Computed values

Crystal & Symmetry & Functional & Result \\
\hline
In4PAs3 & Pc & PET-MAD-S 1.6 (machine-learned potential) & unit cell volume 443.5 Å³; number of formula units Z 2 \\
LiPbF3 & Pm-3m & r2SCAN meta-GGA & unit cell volume (5 atoms) 57.80 Å³ \\
SrYZn2Si2 & P-3m1 & DFT (PBEsol) & unit cell volume (6 atoms) 125.9 Å³ \\
Na2Hf4V3N9 & C2/m & r2SCAN meta-GGA & unit cell volume (36 atoms) 388.1 Å³ \\
Ag2PdSn & P4/mmm & DFT-LDA & unit cell volume (Z = 1) 66.21 Å³ \\
Al2Si2TeS & P2/m & optPBE-vdW & unit cell volume 303.5 Å³; number of formula units Z 2 \\
strontium digallide & P6/mmm & SCAN & unit cell volume 76.89 Å³; number of formula units Z 1; volume per atom 25.63 Å³ \\
MgTe & P-6m2 & r2SCAN meta-GGA & unit cell volume 55.40 Å³; number of formula units Z 1; volume per atom 27.70 Å³ \\